Simulation summary

[HSE] BaPtO3 [Pm-3m]: total magnetic moment per formula unit = 0.00 μB
[HSE] SmSb2O4Br [P4/mmm, No. 123] (remark: another spin order may be lower): total magnetic moment per formula unit = 5.00 μB
[rev-vdW-DF2] TlSbS4 [P4/nbm, No. 125]: total magnetic moment per formula unit = 0.00 μB
[r2SCAN+rVV10] AgGdS2 (silver gadolinium sulfide) [I4_1md, No. 109]: total magnetic moment per formula unit = 0.00 μB
[r2SCAN+U] La2TbTiO6 (lanthanum terbium titanium oxide) [Pmmm, No. 47] (remark: 4f moments left out): total magnetic moment per formula unit = 0.00 μB
[rVV10] CuAgBr2Cl2 [C2] (remark: not the ground state): total magnetic moment per formula unit = 0.39 μB
[r2SCAN50] MoBiF6 (molybdenum bismuth fluoride) [R-3, No. 148]: total magnetic moment per formula unit = 3.00 μB
[SOGGA] TaIrCo6 [P4/mmm] (remark: another spin order may be lower): total magnetic moment per formula unit = 4.25 μB